First-principles data

According to r2SCAN meta-GGA, CaAlF5 [P21/c] has an elastic constant (C44) of 48.3 GPa, an elastic constant (C55) of 28.7 GPa, an elastic constant (C66) of 70.7 GPa, an elastic constant (C15) of 4.9 GPa, an elastic constant (C25) of 8.9 GPa and an elastic constant (C35) of -18.5 GPa. According to r2SCAN meta-GGA, YRuGe2 (yttrium ruthenium germanide) [P21/m] has an elastic constant (C11) of 197 GPa, an elastic constant (C12) of 89.0 GPa, an elastic constant (C13) of 69.7 GPa, an elastic constant (C22) of 155 GPa, an elastic constant (C23) of 93.7 GPa and an elastic constant (C33) of 214 GPa.